Simulation summary

1. monoclinic Ni$_{2}$Rb$_{2}$TeO$_{6}$ (No. 12): r2SCAN+U molar heat capacity at constant volume at 50 K 42 J/(mol K), molar heat capacity at constant volume at 100 K 99 J/(mol K), molar heat capacity at constant volume at 200 K 178 J/(mol K), molar heat capacity at constant volume at 298 K 219 J/(mol K), molar heat capacity at constant volume at 600 K 257 J/(mol K), molar heat capacity at constant volume at 1000 K 268 J/(mol K)
2. triclinic VNiF$_{6}$ (No. 2): r2SCAN+U molar heat capacity at constant volume at 50 K 24.8 J/(mol K), molar heat capacity at constant volume at 100 K 72.8 J/(mol K), molar heat capacity at constant volume at 200 K 134.4 J/(mol K), molar heat capacity at constant volume at 298 K 162.4 J/(mol K), molar heat capacity at constant volume at 600 K 188.8 J/(mol K), molar heat capacity at constant volume at 1000 K 195.2 J/(mol K)
3. monoclinic CrNdOSe$_{2}$ (No. 12): r²SCAN molar heat capacity at constant volume at 50 K 28.5 J/(mol K), molar heat capacity at constant volume at 100 K 67.0 J/(mol K), molar heat capacity at constant volume at 200 K 100.5 J/(mol K), molar heat capacity at constant volume at 298 K 112.0 J/(mol K), molar heat capacity at constant volume at 600 K 121.5 J/(mol K), molar heat capacity at constant volume at 1000 K 123.5 J/(mol K)
4. SnGeSe2 (Pmc21): r2SCAN+rVV10 molar heat capacity at constant volume at 50 K 46.0 J/(mol K), molar heat capacity at constant volume at 100 K 76.8 J/(mol K), molar heat capacity at constant volume at 200 K 92.8 J/(mol K), molar heat capacity at constant volume at 298 K 96.4 J/(mol K), molar heat capacity at constant volume at 600 K 98.8 J/(mol K), molar heat capacity at constant volume at 1000 K 99.6 J/(mol K)